CoCr$_2$Se$_3$S (space group Cm, #8), at a temperature of 600 K
functional: r2SCAN
lattice contribution to the thermal conductivity: 1.8 W/m·K
lattice thermal conductivity without isotope scattering: 1.8 W/m·K
κ$_L$ at 100 nm grain size: 1.5 W/m·K
phononic thermal diffusivity: 0.83 mm²/s
isochoric volumetric heat capacity: 2.21 MJ/(m³ K)
anharmonic phonon line width in % of frequency (heat-capacity-weighted average): 3.7

potassium plumbate (K$_2$PbO$_3$) (space group P6$_3$/mcm, #193), at a temperature of 600 K
functional: r2SCAN
lattice contribution to the thermal conductivity: 1.9 W/m·K
lattice thermal conductivity without isotope scattering: 1.9 W/m·K
κ$_L$ at 100 nm grain size: 1.6 W/m·K
phononic thermal diffusivity: 0.76 mm²/s
isochoric volumetric heat capacity: 2.47 MJ/(m³ K)
anharmonic phonon line width in % of frequency (heat-capacity-weighted average): 6.0

yttrium oxytungstate (Y$_2$WO$_6$) (space group P2$_1$2$_1$2$_1$, #19), at a temperature of 600 K
functional: r2SCAN
lattice contribution to the thermal conductivity: 2.0 W/m·K
lattice thermal conductivity without isotope scattering: 2.0 W/m·K
κ$_L$ at 100 nm grain size: 1.7 W/m·K
phononic thermal diffusivity: 0.68 mm²/s
isochoric volumetric heat capacity: 2.95 MJ/(m³ K)
anharmonic phonon line width in % of frequency (heat-capacity-weighted average): 5.3

SrYO(BO3) (space group Pnma), at 300 K
functional: r2SCAN
lattice contribution to the thermal conductivity: 3.6 W/m·K
lattice thermal conductivity without isotope scattering: 3.7 W/m·K
κ$_L$ at 100 nm grain size: 2.7 W/m·K
phononic thermal diffusivity: 1.7 mm²/s
isochoric volumetric heat capacity: 2.16 MJ/(m³ K)
anharmonic phonon line width in % of frequency (heat-capacity-weighted average): 2.0

Ce$_2$(CN$_2$)NCl (space group Cmmm, #65), at a temperature of 300 K
functional: r2SCAN
lattice contribution to the thermal conductivity: 3.1 W/m·K
lattice thermal conductivity without isotope scattering: 3.1 W/m·K
κ$_L$ at 100 nm grain size: 2.4 W/m·K
phononic thermal diffusivity: 1.7 mm²/s
isochoric volumetric heat capacity: 1.85 MJ/(m³ K)
anharmonic phonon line width in % of frequency (heat-capacity-weighted average): 2.2

La$_7$Mo$_7$O$_{30}$ (space group R$\bar{3}$, #148), at a temperature of 300 K
functional: r2SCAN+U
a-axis lattice thermal conductivity: 2.0 W/m·K
κ$_{ph}$ ∥ b: 2.0 W/m·K
κ$_{lat}$ (c axis): 2.3 W/m·K

Zn$_3$WN$_4$ (space group I$\bar{4}$2m, #121), at a temperature of 300 K
functional: r2SCAN
a-axis lattice thermal conductivity: 42 W/m·K
κ$_{ph}$ ∥ b: 42 W/m·K
κ$_{lat}$ (c axis): 44 W/m·K

RbEuO$_2$ (space group R$\bar{3}$m, #166), at a temperature of 600 K
functional: r2SCAN
lattice contribution to the thermal conductivity: 3.1 W/m·K
lattice thermal conductivity without isotope scattering: 3.1 W/m·K
κ$_L$ at 100 nm grain size: 2.6 W/m·K
phononic thermal diffusivity: 1.4 mm²/s
isochoric volumetric heat capacity: 2.24 MJ/(m³ K)
anharmonic phonon line width in % of frequency (heat-capacity-weighted average): 4.7

lutetium chromite (LuCrO$_3$) (space group Pnma, #62), at a temperature of 600 K
functional: r2SCAN+U
lattice contribution to the thermal conductivity: 3.8 W/m·K
lattice thermal conductivity without isotope scattering: 3.8 W/m·K
κ$_L$ at 100 nm grain size: 2.8 W/m·K
phononic thermal diffusivity: 1.1 mm²/s
isochoric volumetric heat capacity: 3.60 MJ/(m³ K)
anharmonic phonon line width in % of frequency (heat-capacity-weighted average): 3.4

Pr3UO6Cl3 (space group P63/m), at 600 K
functional: r2SCAN
lattice contribution to the thermal conductivity: 1.1 W/m·K
lattice thermal conductivity without isotope scattering: 1.1 W/m·K
κ$_L$ at 100 nm grain size: 1.0 W/m·K
phononic thermal diffusivity: 0.47 mm²/s
isochoric volumetric heat capacity: 2.37 MJ/(m³ K)
anharmonic phonon line width in % of frequency (heat-capacity-weighted average): 6.9

Ca$_2$MgAs$_2$ (space group Cmc2$_1$, #36), at a temperature of 300 K
functional: r2SCAN+rVV10
a-axis lattice thermal conductivity: 4.1 W/m·K
κ$_{ph}$ ∥ b: 2.5 W/m·K
κ$_{lat}$ (c axis): 3.0 W/m·K

KFe2Se3 (space group Cmcm), at 300 K
functional: r2SCAN
lattice contribution to the thermal conductivity: 0.58 W/m·K
lattice thermal conductivity without isotope scattering: 0.59 W/m·K
κ$_L$ at 100 nm grain size: 0.55 W/m·K
phononic thermal diffusivity: 0.38 mm²/s
isochoric volumetric heat capacity: 1.51 MJ/(m³ K)
anharmonic phonon line width in % of frequency (heat-capacity-weighted average): 8.0

Zn$_4$Ta$_2$O$_9$ (space group P$\bar{3}$c1, #165), at a temperature of 300 K
functional: r2SCAN
a-axis lattice thermal conductivity: 2.8 W/m·K
κ$_{ph}$ ∥ b: 2.8 W/m·K
κ$_{lat}$ (c axis): 3.1 W/m·K

SrTe$_2$ (space group I4/mcm, #140), at a temperature of 300 K
functional: r2SCAN+rVV10
a-axis lattice thermal conductivity: 2.1 W/m·K
κ$_{ph}$ ∥ b: 2.1 W/m·K
κ$_{lat}$ (c axis): 1.8 W/m·K

Ga$_2$VMoO$_6$ (space group C2/c, #15), at a temperature of 600 K
functional: r2SCAN+U
a-axis lattice thermal conductivity: 6.6 W/m·K
κ$_{ph}$ ∥ b: 5.5 W/m·K
κ$_{lat}$ (c axis): 6.3 W/m·K

erbium oxysulfide (Er$_2$O$_2$S) (space group P$\bar{3}$m1, #164), at a temperature of 300 K
functional: r2SCAN
a-axis lattice thermal conductivity: 18 W/m·K
κ$_{ph}$ ∥ b: 18 W/m·K
κ$_{lat}$ (c axis): 12 W/m·K